[GFN1-xTB (tight binding)] GeSi4C [P3m1], -2% biaxial strain in the (0001) plane: calculated band-gap energy = 0.00 eV
[DFT (PBE)] Li4MgSi [P6/mmm]: calculated band-gap energy = 0.00 eV
[DFT (PBE)] BeZnSe2 [R3m], +1% biaxial strain in the (0001) plane: calculated band-gap energy = 2.34 eV
[DFT (PBEsol)] CsCl-type cesium bromide [Pm-3m], at 2 GPa: calculated band-gap energy = 4.57 eV [measured: CsBr (CsCl type, Pm-3m) at ambient pressure: band gap = 7.3 eV (mostly low-temperature values)]